DFT results

Formula, Space group, Functional, "Calculated band gap by G0W0, before the exciton [eV]"
Ba2In2O5, Ima2, "G₀W₀@r2SCAN, before the exciton", 2.67
akimotoite (magnesium metasilicate), No. 148, "G₀W₀@r2SCAN, before the exciton", 9.70